DFT results

HSE06 hybrid DFT gives a substitutionally disordered alloy of AgAl0.125Ga0.875Se2 in No. 122 a theoretical energy gap including spin-orbit interaction of 1.47 eV and a theoretical bowing parameter b of the energy gap of 0.17 eV.